Calculated properties

## Al2MgTeS6 [No. 15]
r2SCAN results
conduction-band density-of-states effective mass: 2.5 mₑ
conduction-band effective DOS at 300 K: 1e+20 cm^-3
CB1–CB2 separation: 0.05 eV
hole effective mass m_p*: 1.4 mₑ
hole density-of-states effective mass: 2.9 mₑ
effective density of states in the valence band at 300 K: 1.2e+20 cm^-3

## AgGe2O6As [No. 15]
r2SCAN results
conduction-band density-of-states effective mass: 1.5 mₑ
conduction-band effective DOS at 300 K: 4.5e+19 cm^-3
CB1–CB2 separation: 0.79 eV
hole effective mass m_p*: 3.0 mₑ
hole density-of-states effective mass: 3.3 mₑ
effective density of states in the valence band at 300 K: 1.5e+20 cm^-3